| Crystal | Space group | Method | Conventional cell volume [Å³] | Number of formula units Z | Volume per atom [Å³] |
|---|---|---|---|---|---|
| Fe2Ni | I4/mmm | PET-OMat-S (machine-learned potential) | 68.38 | 2 | 11.40 |